Calculated properties

[r²SCAN] CaYTe₂ (space group P4/nmm): logarithmic average phonon frequency ω_log in r2SCAN = 7.8 meV, clean-limit London penetration depth (r2SCAN) = 75 nm, intrinsic coherence length ξ_0 from r²SCAN = 268 nm, Fermi-surface variation of the superconducting energy gap Δ calculated with r2SCAN = 191 %, λ⟨ω²⟩ (r2SCAN) = 62 meV²